Computed values

Compound & Symmetry & Functional & Remark & Result \\
\hline
orthorhombic CdZnO$_2$ & No. 31 & r²SCAN + spin-orbit coupling & The undoped crystal's own electrons and holes change the coefficient by 10 μV/K or more up to 10¹⁹ per cm³ at 600 K and up to 10²⁰ at 900 K, and the second set's often at heavier doping and lower temperature too. Those values, of which some even have their sign reversed, hang on the gap, and on giving electrons and holes the same relaxation time. r2SCAN usually makes a gap too narrow. HSE06 gives these bands a gap of 1.47 eV & relaxation-time-normalized electrical conductivity of the undoped crystal at room temperature 0.0018 ×10¹⁸ per Ω m s; relaxation-time-normalized electrical conductivity of the undoped crystal at 600 K 0.18 ×10¹⁸ per Ω m s; relaxation-time-normalized electrical conductivity of the undoped crystal at 900 K 0.98 ×10¹⁸ per Ω m s \\
alpha-titanium nitride iodide & - & r²SCAN + spin-orbit coupling & The undoped crystal's own electrons and holes change the coefficient by 10 μV/K or more up to 10¹⁹ per cm³ at 300 K, up to 10²⁰ at 600 K and up to 10²⁰ at 900 K, and the second set's often at heavier doping and lower temperature too. Those values, of which some even have their sign reversed, hang on the gap, and on giving electrons and holes the same relaxation time. r2SCAN usually makes a gap too narrow. HSE06 gives these bands a gap of 0.47 eV & relaxation-time-normalized electrical conductivity of the undoped crystal parallel to the c axis at room temperature 0.11 ×10¹⁸ per Ω m s; relaxation-time-normalized electrical conductivity of the undoped crystal parallel to the c axis at 600 K 0.30 ×10¹⁸ per Ω m s; relaxation-time-normalized electrical conductivity of the undoped crystal parallel to the c axis at 900 K 0.47 ×10¹⁸ per Ω m s \\
monoclinic Zr$_3$Sn$_2$S$_8$ & No. 12 & HSE06 + spin-orbit coupling & - & relaxation-time-normalized electrical conductivity of the undoped crystal at 600 K 0.00027 ×10¹⁸ per Ω m s; relaxation-time-normalized electrical conductivity of the undoped crystal at 900 K 0.014 ×10¹⁸ per Ω m s \\
tetragonal TlInTe2 & I4/mcm & HSE06 + spin-orbit coupling & - & relaxation-time-normalized electrical conductivity of the undoped crystal at 600 K 0.0019 ×10¹⁸ per Ω m s; relaxation-time-normalized electrical conductivity of the undoped crystal at 900 K 0.050 ×10¹⁸ per Ω m s \\
tetragonal SrBiS$_2$F & No. 129 & r²SCAN + spin-orbit coupling & The undoped crystal's own electrons and holes change the coefficient by 10 μV/K or more up to 10¹⁸ per cm³ at 600 K and up to 10¹⁹ at 900 K, and the second set's often at heavier doping and lower temperature too. Those values, of which some even have their sign reversed, hang on the gap, and on giving electrons and holes the same relaxation time. r2SCAN usually makes a gap too narrow. HSE06 gives these bands a gap of 0.70 eV & undoped electrical conductivity over relaxation time along the a axis at room temperature 0.00080 ×10¹⁸ per Ω m s; undoped electrical conductivity over relaxation time along the a axis at 600 K 0.21 ×10¹⁸ per Ω m s; undoped electrical conductivity over relaxation time along the a axis at 900 K 1.5 ×10¹⁸ per Ω m s; relaxation-time-normalized electrical conductivity of the undoped crystal parallel to the c axis at 900 K 0.0012 ×10¹⁸ per Ω m s \\
orthorhombic copper(II) sulfide & - & r²SCAN + spin-orbit coupling & The undoped crystal's own electrons and holes change the coefficient by 10 μV/K or more up to 10²¹ per cm³ at 300 K, up to 10²¹ at 600 K and up to 10²¹ at 900 K, and the second set's often at heavier doping and lower temperature too. Those values hang on the overlap, and on giving electrons and holes the same relaxation time. r2SCAN can close a real gap. HSE06 gives these bands no gap & relaxation-time-normalized electrical conductivity of the undoped crystal parallel to the c axis at room temperature 34 ×10¹⁸ per Ω m s; relaxation-time-normalized electrical conductivity of the undoped crystal parallel to the c axis at 600 K 34 ×10¹⁸ per Ω m s; relaxation-time-normalized electrical conductivity of the undoped crystal parallel to the c axis at 900 K 34 ×10¹⁸ per Ω m s \\
YWC2 & Pnma & r²SCAN + spin-orbit coupling & The undoped crystal's own electrons and holes change the coefficient by 10 μV/K or more up to 10²¹ per cm³ at 300 K, up to 10²¹ at 600 K and up to 10²¹ at 900 K, and the second set's often at heavier doping and lower temperature too. Those values, of which some even have their sign reversed, hang on the overlap, and on giving electrons and holes the same relaxation time. r2SCAN can close a real gap. HSE06 gives these bands no gap & relaxation-time-normalized electrical conductivity of the undoped crystal parallel to the c axis at room temperature 180 ×10¹⁸ per Ω m s; relaxation-time-normalized electrical conductivity of the undoped crystal parallel to the c axis at 600 K 180 ×10¹⁸ per Ω m s; relaxation-time-normalized electrical conductivity of the undoped crystal parallel to the c axis at 900 K 180 ×10¹⁸ per Ω m s \\
orthorhombic dicalcium germanide & No. 62 & HSE06 + spin-orbit coupling & - & relaxation-time-normalized electrical conductivity of the undoped crystal at 600 K 0.0036 ×10¹⁸ per Ω m s; relaxation-time-normalized electrical conductivity of the undoped crystal at 900 K 0.072 ×10¹⁸ per Ω m s \\
wurtz-stannite Ag$_2$CdSnS$_4$ & - & HSE06 + spin-orbit coupling & - & relaxation-time-normalized electrical conductivity of the undoped crystal at 900 K 0.00086 ×10¹⁸ per Ω m s \\
tetragonal Ag$_2$ZnGeTe$_4$ & No. 82 & HSE06 + spin-orbit coupling & - & relaxation-time-normalized electrical conductivity of the undoped crystal at 600 K 0.0026 ×10¹⁸ per Ω m s; relaxation-time-normalized electrical conductivity of the undoped crystal at 900 K 0.057 ×10¹⁸ per Ω m s \\
trigonal HgGeSe & No. 156 & HSE06 + spin-orbit coupling & - & undoped electrical conductivity over relaxation time along the a axis at room temperature 0.052 ×10¹⁸ per Ω m s; undoped electrical conductivity over relaxation time along the a axis at 600 K 0.93 ×10¹⁸ per Ω m s; undoped electrical conductivity over relaxation time along the a axis at 900 K 3.1 ×10¹⁸ per Ω m s; relaxation-time-normalized electrical conductivity of the undoped crystal parallel to the c axis at room temperature 0.13 ×10¹⁸ per Ω m s; relaxation-time-normalized electrical conductivity of the undoped crystal parallel to the c axis at 600 K 2.1 ×10¹⁸ per Ω m s; relaxation-time-normalized electrical conductivity of the undoped crystal parallel to the c axis at 900 K 6.6 ×10¹⁸ per Ω m s \\
orthorhombic NbIrS$_4$ & No. 31 & HSE06 + spin-orbit coupling & - & undoped electrical conductivity over relaxation time along the a axis at 600 K 0.0075 ×10¹⁸ per Ω m s; undoped electrical conductivity over relaxation time along the a axis at 900 K 0.20 ×10¹⁸ per Ω m s; intrinsic b-axis conductivity normalised by the relaxation time τ at 600 K 0.0014 ×10¹⁸ per Ω m s; intrinsic b-axis conductivity normalised by the relaxation time τ at 900 K 0.025 ×10¹⁸ per Ω m s; relaxation-time-normalized electrical conductivity of the undoped crystal parallel to the c axis at 600 K 0.00050 ×10¹⁸ per Ω m s; relaxation-time-normalized electrical conductivity of the undoped crystal parallel to the c axis at 900 K 0.011 ×10¹⁸ per Ω m s \\
rhombohedral Bi$_2$GeSe$_4$ & No. 166 & r²SCAN + spin-orbit coupling & The undoped crystal's own electrons and holes change the coefficient by 10 μV/K or more up to 10¹⁹ per cm³ at 600 K and up to 10²⁰ at 900 K, and the second set's often at heavier doping and lower temperature too. Those values hang on the gap, and on giving electrons and holes the same relaxation time. r2SCAN usually makes a gap too narrow. HSE06 gives these bands a gap of 0.33 eV & relaxation-time-normalized electrical conductivity of the undoped crystal at room temperature 0.012 ×10¹⁸ per Ω m s; relaxation-time-normalized electrical conductivity of the undoped crystal at 600 K 0.35 ×10¹⁸ per Ω m s; relaxation-time-normalized electrical conductivity of the undoped crystal at 900 K 1.5 ×10¹⁸ per Ω m s \\
tetragonal Cd$_2$SnSiAs$_4$ & No. 121 & r²SCAN + spin-orbit coupling & The undoped crystal's own electrons and holes change the coefficient by 10 μV/K or more up to 10¹⁹ per cm³ at 300 K, up to 10²⁰ at 600 K and up to 10²⁰ at 900 K, and the second set's often at heavier doping and lower temperature too. Those values, of which some even have their sign reversed, hang on the gap, and on giving electrons and holes the same relaxation time. r2SCAN usually makes a gap too narrow & undoped electrical conductivity over relaxation time along the a axis at room temperature 1.4 ×10¹⁸ per Ω m s; undoped electrical conductivity over relaxation time along the a axis at 600 K 5.3 ×10¹⁸ per Ω m s; undoped electrical conductivity over relaxation time along the a axis at 900 K 11 ×10¹⁸ per Ω m s; relaxation-time-normalized electrical conductivity of the undoped crystal parallel to the c axis at room temperature 0.82 ×10¹⁸ per Ω m s; relaxation-time-normalized electrical conductivity of the undoped crystal parallel to the c axis at 600 K 2.8 ×10¹⁸ per Ω m s; relaxation-time-normalized electrical conductivity of the undoped crystal parallel to the c axis at 900 K 5.3 ×10¹⁸ per Ω m s \\
orthorhombic AgNbO(SeO$_3$)$_2$ & No. 63 & r²SCAN + spin-orbit coupling & The holes are so heavy that they may hop rather than move in bands, which the calculation assumes & relaxation-time-normalized electrical conductivity of the undoped crystal at 900 K 0.00035 ×10¹⁸ per Ω m s \\
monoclinic BaAgScS$_3$ & No. 11 & HSE06 + spin-orbit coupling & - & relaxation-time-normalized electrical conductivity of the undoped crystal at 900 K 0.00019 ×10¹⁸ per Ω m s \\
tetragonal SmIrSi$_3$ & No. 107 & HSE06 & - & relaxation-time-normalized electrical conductivity of the undoped crystal at room temperature 390 ×10¹⁸ per Ω m s; relaxation-time-normalized electrical conductivity of the undoped crystal at 600 K 390 ×10¹⁸ per Ω m s; relaxation-time-normalized electrical conductivity of the undoped crystal at 900 K 390 ×10¹⁸ per Ω m s \\
monoclinic CuCdAlS$_3$ & No. 8 & r²SCAN + spin-orbit coupling & The undoped crystal's own electrons and holes change the coefficient by 10 μV/K or more up to 10¹⁸ per cm³ at 900 K, and the second set's often at heavier doping and lower temperature too. Those values hang on the gap, and on giving electrons and holes the same relaxation time. r2SCAN usually makes a gap too narrow. HSE06 gives these bands a gap of 1.93 eV & σ/τ (undoped, best-conducting axis, 600 K) 0.00029 ×10¹⁸ per Ω m s; σ/τ (undoped, best-conducting axis, 900 K) 0.016 ×10¹⁸ per Ω m s; undoped electrical conductivity over relaxation time along the second principal axis at 600 K 0.00019 ×10¹⁸ per Ω m s; undoped electrical conductivity over relaxation time along the second principal axis at 900 K 0.010 ×10¹⁸ per Ω m s; σ/τ (no doping, third principal direction, T = 600 K) 0.00018 ×10¹⁸ per Ω m s; σ/τ (no doping, third principal direction, T = 900 K) 0.0096 ×10¹⁸ per Ω m s \\
monoclinic germanium phosphide & - & r²SCAN + spin-orbit coupling & The undoped crystal's own electrons and holes change the coefficient by 10 μV/K or more up to 10¹⁹ per cm³ at 900 K, and the second set's often at heavier doping and lower temperature too. Those values hang on the gap, and on giving electrons and holes the same relaxation time. r2SCAN usually makes a gap too narrow. HSE06 gives these bands a gap of 1.10 eV & relaxation-time-normalized electrical conductivity of the undoped crystal at 600 K 0.0063 ×10¹⁸ per Ω m s; relaxation-time-normalized electrical conductivity of the undoped crystal at 900 K 0.13 ×10¹⁸ per Ω m s \\
β-BaCu$_4$S$_3$ & - & r²SCAN + spin-orbit coupling & The undoped crystal's own electrons and holes change the coefficient by 10 μV/K or more up to 10¹⁸ per cm³ at 300 K, up to 10¹⁹ at 600 K and up to 10²⁰ at 900 K, and the second set's often at heavier doping and lower temperature too. Those values, of which some even have their sign reversed, hang on the gap, and on giving electrons and holes the same relaxation time. r2SCAN usually makes a gap too narrow. HSE06 gives these bands a gap of 0.88 eV & relaxation-time-normalized electrical conductivity of the undoped crystal at room temperature 0.033 ×10¹⁸ per Ω m s; relaxation-time-normalized electrical conductivity of the undoped crystal at 600 K 0.54 ×10¹⁸ per Ω m s; relaxation-time-normalized electrical conductivity of the undoped crystal at 900 K 1.7 ×10¹⁸ per Ω m s \\
tetragonal La$_2$HfN$_2$Se$_2$ & No. 139 & HSE06 + spin-orbit coupling & - & undoped electrical conductivity over relaxation time along the a axis at 900 K 0.00048 ×10¹⁸ per Ω m s; relaxation-time-normalized electrical conductivity of the undoped crystal parallel to the c axis at 900 K 6.3e-05 ×10¹⁸ per Ω m s \\
hexagonal NaBeAs & No. 194 & r²SCAN + spin-orbit coupling & - & undoped electrical conductivity over relaxation time along the a axis at 900 K 0.0012 ×10¹⁸ per Ω m s; relaxation-time-normalized electrical conductivity of the undoped crystal parallel to the c axis at 900 K 0.00044 ×10¹⁸ per Ω m s \\
monoclinic BaAs$_2$P & No. 12 & r²SCAN + spin-orbit coupling & The undoped crystal's own electrons and holes change the coefficient by 10 μV/K or more up to 10¹⁸ per cm³ at 600 K and up to 10¹⁹ at 900 K, and the second set's often at heavier doping and lower temperature too. Those values, of which some even have their sign reversed, hang on the gap, and on giving electrons and holes the same relaxation time. r2SCAN usually makes a gap too narrow. HSE06 gives these bands a gap of 0.91 eV & relaxation-time-normalized electrical conductivity of the undoped crystal at room temperature 1.1e-05 ×10¹⁸ per Ω m s; relaxation-time-normalized electrical conductivity of the undoped crystal at 600 K 0.013 ×10¹⁸ per Ω m s; relaxation-time-normalized electrical conductivity of the undoped crystal at 900 K 0.18 ×10¹⁸ per Ω m s \\
hexagonal Sr$_6$GaN$_5$ & No. 193 & r²SCAN + spin-orbit coupling & The undoped crystal's own electrons and holes change the coefficient by 10 μV/K or more up to 10¹⁹ per cm³ at 600 K and up to 10²⁰ at 900 K, and the second set's often at heavier doping and lower temperature too. Those values, of which some even have their sign reversed, hang on the gap, and on giving electrons and holes the same relaxation time. r2SCAN usually makes a gap too narrow. HSE06 gives these bands a gap of 1.17 eV & undoped electrical conductivity over relaxation time along the a axis at room temperature 7.4e-05 ×10¹⁸ per Ω m s; undoped electrical conductivity over relaxation time along the a axis at 600 K 0.037 ×10¹⁸ per Ω m s; undoped electrical conductivity over relaxation time along the a axis at 900 K 0.39 ×10¹⁸ per Ω m s; relaxation-time-normalized electrical conductivity of the undoped crystal parallel to the c axis at room temperature 8e-05 ×10¹⁸ per Ω m s; relaxation-time-normalized electrical conductivity of the undoped crystal parallel to the c axis at 600 K 0.041 ×10¹⁸ per Ω m s; relaxation-time-normalized electrical conductivity of the undoped crystal parallel to the c axis at 900 K 0.46 ×10¹⁸ per Ω m s \\
monoclinic Sr$_2$GaGeP & No. 11 & r²SCAN + spin-orbit coupling & The undoped crystal's own electrons and holes change the coefficient by 10 μV/K or more up to 10¹⁸ per cm³ at 300 K, up to 10¹⁹ at 600 K and up to 10²⁰ at 900 K, and the second set's often at heavier doping and lower temperature too. Those values hang on the gap, and on giving electrons and holes the same relaxation time. r2SCAN usually makes a gap too narrow. HSE06 gives these bands a gap of 0.39 eV & σ/τ (undoped, best-conducting axis, 300 K) 0.51 ×10¹⁸ per Ω m s; σ/τ (undoped, best-conducting axis, 600 K) 4.9 ×10¹⁸ per Ω m s; σ/τ (undoped, best-conducting axis, 900 K) 13 ×10¹⁸ per Ω m s; undoped electrical conductivity over relaxation time along the second principal axis at room temperature 0.11 ×10¹⁸ per Ω m s; undoped electrical conductivity over relaxation time along the second principal axis at 600 K 0.98 ×10¹⁸ per Ω m s; undoped electrical conductivity over relaxation time along the second principal axis at 900 K 2.3 ×10¹⁸ per Ω m s \\
Cd2TeS & R3m & r²SCAN + spin-orbit coupling & The undoped crystal's own electrons and holes change the coefficient by 10 μV/K or more up to 10¹⁹ per cm³ at 600 K and up to 10¹⁹ at 900 K, and the second set's often at heavier doping and lower temperature too. Those values, of which some even have their sign reversed, hang on the gap, and on giving electrons and holes the same relaxation time. r2SCAN usually makes a gap too narrow. HSE06 gives these bands a gap of 0.59 eV & undoped electrical conductivity over relaxation time along the a axis at room temperature 0.016 ×10¹⁸ per Ω m s; undoped electrical conductivity over relaxation time along the a axis at 600 K 0.33 ×10¹⁸ per Ω m s; undoped electrical conductivity over relaxation time along the a axis at 900 K 1.1 ×10¹⁸ per Ω m s; relaxation-time-normalized electrical conductivity of the undoped crystal parallel to the c axis at room temperature 0.0088 ×10¹⁸ per Ω m s; relaxation-time-normalized electrical conductivity of the undoped crystal parallel to the c axis at 600 K 0.21 ×10¹⁸ per Ω m s; relaxation-time-normalized electrical conductivity of the undoped crystal parallel to the c axis at 900 K 0.74 ×10¹⁸ per Ω m s \\
orthorhombic tungsten trioxide & No. 57 & r²SCAN + spin-orbit coupling & - & undoped electrical conductivity over relaxation time along the a axis at 900 K 0.00012 ×10¹⁸ per Ω m s; intrinsic b-axis conductivity normalised by the relaxation time τ at 900 K 0.00095 ×10¹⁸ per Ω m s; relaxation-time-normalized electrical conductivity of the undoped crystal parallel to the c axis at 900 K 0.0014 ×10¹⁸ per Ω m s \\
Al4SiC4 & P63mc & r²SCAN + spin-orbit coupling & - & relaxation-time-normalized electrical conductivity of the undoped crystal at 900 K 0.0020 ×10¹⁸ per Ω m s \\
tetragonal YIr$_4$B$_4$ & No. 86 & r²SCAN + spin-orbit coupling & The undoped crystal's own electrons and holes change the coefficient by 10 μV/K or more up to 10²¹ per cm³ at 300 K, up to 10²¹ at 600 K and up to 10²¹ at 900 K, and the second set's often at heavier doping and lower temperature too. Those values hang on the overlap, and on giving electrons and holes the same relaxation time. r2SCAN can close a real gap. HSE06 gives these bands no gap & undoped electrical conductivity over relaxation time along the a axis at room temperature 46 ×10¹⁸ per Ω m s; undoped electrical conductivity over relaxation time along the a axis at 600 K 46 ×10¹⁸ per Ω m s; undoped electrical conductivity over relaxation time along the a axis at 900 K 47 ×10¹⁸ per Ω m s; relaxation-time-normalized electrical conductivity of the undoped crystal parallel to the c axis at room temperature 210 ×10¹⁸ per Ω m s; relaxation-time-normalized electrical conductivity of the undoped crystal parallel to the c axis at 600 K 200 ×10¹⁸ per Ω m s; relaxation-time-normalized electrical conductivity of the undoped crystal parallel to the c axis at 900 K 200 ×10¹⁸ per Ω m s \\
orthorhombic HgCd$_2$Te$_3$ & No. 36 & r²SCAN + spin-orbit coupling & The undoped crystal's own electrons and holes change the coefficient by 10 μV/K or more up to 10¹⁸ per cm³ at 600 K and up to 10¹⁹ at 900 K, and the second set's often at heavier doping and lower temperature too. Those values, of which some even have their sign reversed, hang on the gap, and on giving electrons and holes the same relaxation time. r2SCAN usually makes a gap too narrow. HSE06 gives these bands a gap of 0.76 eV & undoped electrical conductivity over relaxation time along the a axis at room temperature 0.00017 ×10¹⁸ per Ω m s; undoped electrical conductivity over relaxation time along the a axis at 600 K 0.036 ×10¹⁸ per Ω m s; undoped electrical conductivity over relaxation time along the a axis at 900 K 0.26 ×10¹⁸ per Ω m s; intrinsic b-axis conductivity normalised by the relaxation time τ at room temperature 0.00017 ×10¹⁸ per Ω m s; intrinsic b-axis conductivity normalised by the relaxation time τ at 600 K 0.036 ×10¹⁸ per Ω m s; intrinsic b-axis conductivity normalised by the relaxation time τ at 900 K 0.26 ×10¹⁸ per Ω m s \\
β-magnesium silver antimonide & No. 129 & r²SCAN + spin-orbit coupling & The undoped crystal's own electrons and holes change the coefficient by 10 μV/K or more up to 10²¹ per cm³ at 300 K, up to 10²¹ at 600 K and up to 10²¹ at 900 K, and the second set's often at heavier doping and lower temperature too. Those values hang on the overlap, and on giving electrons and holes the same relaxation time. r2SCAN can close a real gap. HSE06 gives these bands no gap & relaxation-time-normalized electrical conductivity of the undoped crystal at room temperature 85 ×10¹⁸ per Ω m s; relaxation-time-normalized electrical conductivity of the undoped crystal at 600 K 86 ×10¹⁸ per Ω m s; relaxation-time-normalized electrical conductivity of the undoped crystal at 900 K 89 ×10¹⁸ per Ω m s \\
tetragonal CuAlOSe & No. 129 & r²SCAN + spin-orbit coupling & The undoped crystal's own electrons and holes change the coefficient by 10 μV/K or more up to 10²¹ per cm³ at 300 K, up to 10²¹ at 600 K and up to 10²¹ at 900 K, and the second set's often at heavier doping and lower temperature too. Those values hang on the overlap, and on giving electrons and holes the same relaxation time. r2SCAN can close a real gap. HSE06 gives these bands no gap & relaxation-time-normalized electrical conductivity of the undoped crystal at room temperature 78 ×10¹⁸ per Ω m s; relaxation-time-normalized electrical conductivity of the undoped crystal at 600 K 85 ×10¹⁸ per Ω m s; relaxation-time-normalized electrical conductivity of the undoped crystal at 900 K 92 ×10¹⁸ per Ω m s \\